Calculated properties

CaBiF6 in No. 143 by DFT-PBEsol → unit-cell volume 477.0 Å³, number of atoms in the cell 24